{"formula": "lutetium oxide fluoride", "sg": "R-3m, #166", "xc": "HSE", "computed Eg^dir [eV]": 6.58}
{"formula": "Cs3LiSn4", "sg": "Cmcm", "xc": "HSE", "computed Eg^dir [eV]": 1.31}
{"formula": "LuLiC", "sg": "F-43m, #216", "xc": "r²SCAN+D4", "computed Eg^dir [eV]": 1.07}
{"formula": "ThMnSe3", "sg": "Cmcm, #63", "xc": "r²SCAN", "computed Eg^dir [eV]": 1.17}
{"formula": "AlAuS2", "sg": "I-42d, #122", "xc": "HSE", "computed Eg^dir [eV]": 1.91}
{"formula": "WInO4", "sg": "P-1, #2", "xc": "HSE", "computed Eg^dir [eV]": 1.70}
{"formula": "CaSnO4H2", "sg": "P21/c, #14", "xc": "r²SCAN+rVV10", "computed Eg^dir [eV]": 3.21}
{"formula": "PmTeCl", "sg": "P4/nmm, #129", "xc": "HSE", "remark": "4f levels left out", "computed Eg^dir [eV]": 0.99}
{"formula": "PbB2O3F2", "sg": "P63cm", "xc": "HSE", "computed Eg^dir [eV]": 7.03}
{"formula": "antimony sesquioxide", "sg": "C2/m, #12", "xc": "r²SCAN", "computed Eg^dir [eV]": 3.46, "experiment": "Sb2O3 (orthorhombic, Pccn): optical gap = 3.3 eV"}
{"formula": "Li2CoPO4F", "sg": "Pnma, #62", "xc": "r²SCAN+U+rVV10", "computed Eg^dir [eV]": 3.61}
{"formula": "Al2BiNaO6", "sg": "R3, #146", "xc": "HSE", "computed Eg^dir [eV]": 2.37}
{"formula": "BaCuScTe3", "sg": "Cmcm", "xc": "HSE", "computed Eg^dir [eV]": 1.27}
{"formula": "AlScCO", "sg": "R-3m, #166", "xc": "r²SCANh", "computed Eg^dir [eV]": 2.19, "D_calc [g/cc]": 3.59}
{"formula": "Hg3AsO4Br", "sg": "P213, #198", "xc": "HSE", "computed Eg^dir [eV]": 3.08}
{"formula": "NaAs4O6Cl", "sg": "C2/m, #12", "xc": "r²SCAN+rVV10", "computed Eg^dir [eV]": 3.96}